Q: What does PET-OMat-S (machine-learned potential) give for Cu2Ni [P-3m1]?
A: The volume of the unit cell is 34.05 Å³ and the number of formula units Z is 1.

Q: What does DFT (r2SCAN) give for Al6CoFe5 [P2/m, #10]?
A: The volume of the unit cell (12 atoms) is 148.0 Å³ and the volume per atom is 12.33 Å³.

Q: What does DFT-PBEsol give for PtBaSeO6 [P312, #149]?
A: The volume of the unit cell is 128.8 Å³ and the number of atoms in the cell is 9.

Task: estimate the DFT (r2SCAN) result for BiAu2In [Pmma, #51].
Answer: volume of the unit cell (Z = 2) 194.4 Å³

Task: estimate the r²SCAN+rVV10 result for ZrSeS2 [P21/m].
Answer: volume of the unit cell (8 atoms) 178.2 Å³

Q: What does DFT (r2SCAN) give for CoRuP2 [P63/mmc]?
A: The volume of the unit cell (8 atoms) is 102.4 Å³.

Q: What does rev-vdW-DF2 give for MgGaAlSe3Te [P1]?
A: The volume of the unit cell (Z = 1) is 189.7 Å³ and the volume per atom is 27.11 Å³.

Q: What does DFT (r2SCAN) give for AlScLa2O6 [R32, #155]?
A: The volume of the unit cell (hexagonal axes) is 727.2 Å³ and the number of atoms in the cell is 60.

Task: estimate the GFN1-xTB (tight binding) result for alpha-Ti2O3.
Answer: volume of the unit cell (hexagonal axes) 284.7 Å³, number of formula units Z 6 and volume per atom 9.491 Å³

Task: estimate the DFT (r2SCAN) result for Zr9Li4N12 [C2/m, #12].
Answer: volume of the unit cell 588.5 Å³ and number of atoms in the cell 50

Q: What does DFT (r2SCAN) give for Bi2CeLi3Se6 [C2/m, #12]?
A: The volume of the unit cell is 594.2 Å³ and the number of formula units Z is 2.

Q: What does hybrid DFT (HSE06) give for SrSnP2O8 [C2/c, #15]?
A: The volume of the unit cell is 648.0 Å³, the number of formula units Z is 4 and the volume per atom is 13.50 Å³.